Computed values

At the r²SCAN+rVV10 level, K2CeBiS4 (P2/m) shows a net magnetic moment per formula unit of 1.00 μB.
At the r²SCAN level, CaRh2B (P6222) shows a total spin moment of 0.00 μB per formula unit.
At the r²SCAN level, B2 Pb1 Y2 (P-6m2) shows a total spin moment per formula unit of 0.38 μB.
At the r²SCAN level, H7 Ir1 K1 Tl1 (Cm) shows a net moment of 0.00 μB per formula unit.
At the LDA (VWN) level, Dy1 Sc4 (I4/mmm) (remark: another spin order may be lower) shows a total magnetic moment of 4.63 μB/formula unit.
According to r²SCAN, F5 Ga1 Mg1 (P-1) has a magnetic moment of 0.00 μB/formula unit.
According to r²SCAN, F6 Os1 Tl1 (R-3m) has a net moment of 0.00 μB/formula unit.
According to r²SCAN+D4, As2 O3 (P-1) has a magnetic moment of 0.00 μB per formula unit.
At the r²SCAN level, Hf1 Mn1 Zn1 (Ama2) (remark: another spin order may be lower) shows a net moment per formula unit of 2.65 μB.
At the r²SCAN+rVV10 level, Mn2 Ni1 Te2 (Ibam) shows a total magnetic moment of 0.00 μB per formula unit.
According to r²SCAN+D4, Ba1 Fe1 O10 Si4 (P4/ncc) (remark: in its own antiferromagnetic order) has a total spin moment of 0.00 μB per formula unit.
According to PBEsol, Fe5GaSn2 (Cmmm) (remark: another spin order may be lower) has a net magnetic moment per formula unit of 9.87 μB.
According to SCAN+rVV10, Fe7 Si1 (I4/mmm) has a magnetic moment of 16.55 μB per formula unit.
At the r²SCAN level, As1 Fe1 Mn1 O5 (C2/c) shows a total magnetic moment of 0.00 μB per formula unit.
At the r²SCAN level, Al18 Fe1 Mn8 Ni9 (C2/m) shows a magnetic moment per formula unit of 25.53 μB.
At the r²SCAN+rVV10 level, Bi4 O32 Tl1 V5 W4 (P1) shows a magnetic moment of 0.00 μB/formula unit.
At the r²SCANh level, In31 O48 Sb1 (R3) shows a magnetic moment of 0.00 μB/formula unit.
According to r²SCAN, La4CoPd (C2/c) has a net magnetic moment of 0.23 μB/formula unit.
At the HSE06 level, Cd2 In3 Mn1 S8 (R-3m) (remark: another spin order may be lower) shows a total magnetic moment per formula unit of 4.00 μB.
According to r²SCAN, U2IrC2 (I4/mmm) has a magnetic moment of 2.7 μB/formula unit.
At the rVV10 level, Cr2 Pd1 Te6 (P-31m) (remark: other calculations of this phase find no net moment) shows a magnetic moment per formula unit of 5.06 μB.
At the r²SCAN level, Bi2 O4 Pd1 (P4/ncc) shows a net moment of 0.00 μB per formula unit.
According to PBE, Al1 Lu1 Pt1 (Pnma) has a total spin moment of 0.00 μB per formula unit.
According to r²SCAN, La2Ni9Ga (Cmmm) has a net magnetic moment of 1.75 μB/formula unit.
At the r²SCAN+rVV10 level, half-Heusler YPtBi shows a net moment of 0.00 μB per formula unit.
According to r²SCAN, C1 Cr1 N1 Zr1 (R3m) (remark: not the ground state) has a net magnetic moment per formula unit of 2.69 μB.
According to HSE06+D3(BJ), TiVPtSe6 (Cm) (remark: another spin order may be lower) has a net moment of 1.07 μB/formula unit.
At the r²SCAN level, Cu2 F5 Li1 (Cmcm) shows a total spin moment per formula unit of 0.00 μB.
At the r²SCAN level, Ga4 Mn3 (C2/m) (remark: the magnetic order is undecided) shows a net moment of 0.00 μB per formula unit.
According to r²SCAN, double perovskite NaLa2RuO6 has a net moment of 0.00 μB per formula unit.
According to HSE06, Hf2 O8 Ta1 Ti1 (C2/m) (remark: another spin order may be lower) has a total spin moment of 1.00 μB/formula unit.
At the r²SCAN level, Cl2 Cs1 Li1 (C2/c) shows a total spin moment per formula unit of 0.00 μB.